Simulation summary

When Pd2Ni (I4/mmm) (+3% uniaxial strain along [001], other dimensions held) is calculated with PBEsol+DMFT, the Sommerfeld constant is 33.15 mJ/(mol K²).
We ran r²SCAN+rVV10 on ErSeI (Pmmn) and found that its constant-volume heat capacity at 50 K is 37.8 J/(mol K), its constant-volume heat capacity at 100 K is 59.7 J/(mol K), its constant-volume heat capacity at 200 K is 70.5 J/(mol K), its constant-volume heat capacity at 298 K is 72.9 J/(mol K), its constant-volume heat capacity at 600 K is 74.4 J/(mol K) and its constant-volume heat capacity at 1000 K is 74.7 J/(mol K).
We ran r²SCAN on AlCe₃C (Pm-3m) and found that its formation energy relative to the convex hull is 0.0 meV per atom, its E_coh is 4.96 eV/atom, its DOS at the Fermi level is 0.82 per eV per atom, its unenhanced Sommerfeld coefficient γ is 9.60 mJ/(mol K²) and its density is 6.15 g/cm³.
When GaCo₃ (Pm-3m) (-2% biaxial strain in the (001) plane) is calculated with PBEsol+DMFT, the Sommerfeld constant is 45.08 mJ/(mol K²).